Computed values

formula  symmetry  theory  bulk elastic modulus [GPa]  expt.
MgPd$_{2}$Ga$_{2}$  P4/mbm  r2SCAN meta-GGA  125  -
Sr$_{3}$IrO$_{6}$  P2$_{1}$/c  r2SCAN meta-GGA  115  -
TiAl  Pnma  r2SCAN meta-GGA  115  TiAl (γ, P4/mmm): bulk modulus = 111 GPa
Li$_{2}$SnTeO$_{6}$  Pnn2  r2SCAN meta-GGA  111  -
MgPt$_{2}$  C2/m  r2SCAN meta-GGA  179  -
Fe$_{6}$Al$_{9}$Ge  P4mm  r2SCAN meta-GGA  122  -
ZnAlON  Pmm2  r2SCAN meta-GGA  172  -
Ti$_{2}$CoIr$_{3}$  R-3m  DFT (PBEsol)  265  -
Fe$_{2}$AlSi  Pm-3m  r2SCAN meta-GGA  235  -
Sc$_{8}$As$_{3}$Te$_{4}$S  R-3m  r2SCAN meta-GGA  79  -
Y$_{2}$Ag$_{2}$Te$_{3}$S  Cm  r2SCAN+rVV10  53  -
SmAlO$_{3}$  Pnma  r2SCAN meta-GGA  201  bulk modulus = 198 GPa (perovskite, isotropic aggregate)
AuPt  Pmmn  DFT (PBEsol)  226  -
CdIn4As4Se  R3m  r2SCAN+rVV10  59  -
BaSr$_{2}$Pd  Cmcm  r2SCAN+rVV10  17  -
Mg$_{2}$Co$_{3}$Si  P6$_{3}$/mmc  r2SCAN meta-GGA  128  -